## cubic IrZn2In (space group Fm-3m)
r2SCAN results
unit cell volume (Z = 4): 246.4 Å³